Q: What does r²SCAN+U+rVV10 give for C<sub>3</sub>H<sub>4</sub>FeO<sub>5</sub> (space group Pc, monoclinic)?
A: The antiferromagnetic transition temperature is 13 K, the magnetic ordering temperature in the mean-field approximation is 32 K, the Curie–Weiss temperature is -30 K, the width of the magnon spectrum is 4.2 meV and the spin-wave velocity along the fastest direction is 2.3 km s⁻¹.

Q: What does r²SCAN shifted to the HSE06 gap give for ZnH<sub>4</sub>C<sub>4</sub>O<sub>4</sub> (space group C2, monoclinic)?
A: The zero-frequency electronic refractive index is 1.57, the clamped-ion dielectric permittivity ε(∞) is 2.48, the refractive index at 589 nm is 1.59, the long-wavelength Δn is 0.148, the birefringence at 589 nm is 0.156 and the Abbe no. is 59.

Task: estimate the HSE06 result for Rb<sub>3</sub>AcSb<sub>2</sub>O<sub>6</sub> (space group P-3m1, trigonal).
Answer: calculated minimum direct band gap 4.40 eV, calculated band-gap energy (incl. SOC) 4.02 eV and calculated lowest direct bandgap including spin-orbit interaction 4.34 eV

Task: estimate the r2SCAN result for Y<sub>2</sub>PtAu (space group P2<sub>1</sub>/m, monoclinic).
Answer: density of states at the Fermi level with spin-orbit coupling 0.52 per eV per atom

Q: What does r²SCAN+rVV10 give for C22H20B2F8N4 (space group P-1)?
A: The conduction-band density-of-states effective mass is 3.2 m_0, the 300 K effective density of conduction-band states N<sub>C</sub> is 1.4e+20 cm⁻³, the CB1–CB2 separation is 0.10 eV, the hole eff. mass is 2.7 m_0, the m<sub>dh</sub>* is 5.0 m_0 and the valence-band effective DOS at 300 K is 2.8e+20 cm⁻³.

Task: estimate the r²SCAN + spin-orbit coupling result for electrons as charge carriers in BaYGaS<sub>4</sub> (space group P2<sub>1</sub>/m, monoclinic).
Answer: Seebeck coefficient α for a doping density of 1e+18/cm³ at 300 K -441 uV/K, Seebeck coefficient α for a doping density of 1e+19/cm³ at 300 K -248 uV/K, Seebeck coefficient α for a doping density of 1e+20/cm³ at 300 K -88 uV/K and Seebeck coefficient α for a doping density of 1e+21/cm³ at 300 K -19 uV/K

Q: What does r2SCAN give for Rb<sub>3</sub>K<sub>2</sub>CuAs<sub>2</sub> (space group R-3m, rhombohedral)?
A: The mean atomic volume is 32.7 Å3/atom.

Q: What does HSE06 give for CaSn<sub>4</sub>Se<sub>6</sub> (space group P1, triclinic)?
A: The calculated energy band gap is 0.87 eV.